* HfPdZn<sub>2</sub> [F-43m, cubic]: WC cell volume V 246.4 Å³, number of formula units Z 4
* MoS<sub>4</sub>Sn [Cmmm, orthorhombic]: DFT-r2SCAN cell volume 253.9 Å³, number of atoms in the cell 12
* IrO<sub>6</sub>RbU [Imma, orthorhombic]: DFT-r2SCAN volume of the unit cell 596.9 Å³, number of formula units Z 4
* Cd<sub>5</sub>S<sub>2</sub>Se<sub>2</sub>Te [I-4m2, tetragonal]: DFT-r2SCAN cell volume 572.4 Å³, number of formula units Z 2
* selenium(IV) oxide [Pbcm, orthorhombic]: r²SCAN+rVV10 unit cell volume 167.4 Å³, number of formula units Z 4, volume per atom 13.95 Å³
* GeLiP [R3m, rhombohedral]: B3PW91 unit cell volume (hexagonal axes, 9 atoms) 171.6 Å³
* GdPb [P4/mmm, tetragonal]: DFT-r2SCAN cell volume V (Z = 1) 56.70 Å³
* MgZr5 [Cm]: DFT-r2SCAN unit cell volume (12 atoms) 277.6 Å³, volume per atom 23.13 Å³